Simulation summary

DFT-r2SCAN predicts that Sc4Rh2Pt3 (C2/m) has a 450 nm reflectance of 42 %, a 550 nm reflectance of 48 %, a 633 nm reflectance of 52 % and a 650 nm reflectance of 52 %.

DFT-r2SCAN gives Sr2Rh4PtB4 (Fmmm) a 450 nm reflectance of 40 %, a 550 nm reflectance of 48 %, a 633 nm reflectance of 57 % and a 650 nm reflectance of 59 %.

DFT-r2SCAN gives LaIrCuZn (R3m) a 450 nm reflectance of 55 %, a 550 nm reflectance of 56 %, a 633 nm reflectance of 60 % and a 650 nm reflectance of 59 %.

DFT-r2SCAN predicts that BaMg3In2 (P63/mmc) has a 450 nm reflectance of 57 %, a 550 nm reflectance of 61 %, a 633 nm reflectance of 64 % and a 650 nm reflectance of 65 %.

DFT-r2SCAN gives CaMgCu10 (Pmmm) a 450 nm reflectance of 59 %, a 550 nm reflectance of 67 %, a 633 nm reflectance of 73 % and a 650 nm reflectance of 75 %.

DFT-r2SCAN gives YZn3Ga2 (Immm) a 450 nm reflectance of 65 %, a 550 nm reflectance of 65 %, a 633 nm reflectance of 65 % and a 650 nm reflectance of 64 %.

DFT-r2SCAN predicts that YIr4Ga6 (P-6m2) has a 450 nm reflectance of 54 %, a 550 nm reflectance of 55 %, a 633 nm reflectance of 56 % and a 650 nm reflectance of 55 %.

DFT-r2SCAN predicts that Y2RuAg (Fm-3m) has a 450 nm reflectance of 47 %, a 550 nm reflectance of 51 %, a 633 nm reflectance of 56 % and a 650 nm reflectance of 57 %.

DFT-r2SCAN predicts that TaMnP (P-62m) has a 450 nm reflectance of 51 %, a 550 nm reflectance of 54 %, a 633 nm reflectance of 56 % and a 650 nm reflectance of 56 %.

DFT-r2SCAN gives Sc3Pt4Zn (P4/mmm) a 450 nm reflectance of 44 %, a 550 nm reflectance of 43 %, a 633 nm reflectance of 50 % and a 650 nm reflectance of 50 %.

DFT-r2SCAN predicts that Ca2Au2GaAl3 (Cm) has a 450 nm reflectance of 58 %, a 550 nm reflectance of 53 %, a 633 nm reflectance of 55 % and a 650 nm reflectance of 54 %.

DFT-r2SCAN gives VCoB (Cmcm) a 450 nm reflectance of 53 %, a 550 nm reflectance of 53 %, a 633 nm reflectance of 54 % and a 650 nm reflectance of 54 %.

DFT-r2SCAN gives Mo5NiRh6 (Immm) a 450 nm reflectance of 68 %, a 550 nm reflectance of 68 %, a 633 nm reflectance of 70 % and a 650 nm reflectance of 70 %.

DFT-r2SCAN predicts that TaRhGa (P-6m2) has a 450 nm reflectance of 57 %, a 550 nm reflectance of 55 %, a 633 nm reflectance of 55 % and a 650 nm reflectance of 55 %.

DFT-r2SCAN gives Ti2NbMo (F-43m) a 450 nm reflectance of 50 %, a 550 nm reflectance of 54 %, a 633 nm reflectance of 57 % and a 650 nm reflectance of 57 %.

DFT-r2SCAN gives Ca3Au2Sn (P4/mmm) a 450 nm reflectance of 47 %, a 550 nm reflectance of 55 %, a 633 nm reflectance of 72 % and a 650 nm reflectance of 73 %.